At the DFT-r2SCAN level, Y4N2S3 in Pnnm, no. 58 shows a NN Y–N separation of 2.23 Å and a NN Y–S separation of 2.79 Å.